Y2PdAl (Amm2) | PBEsol+DMFT | electronic heat capacity coefficient 9.176 mJ/(mol K²)
Y3Mg3CuGe2 (P-62m) | r2SCAN | formation energy relative to the convex hull 0.0 meV/atom | atomization energy per atom 3.88 eV atom⁻¹ | DOS at EF 0.20 per eV per atom | γ_bare 4.32 mJ/(mol K²) | mass density 4.71 g/cm^3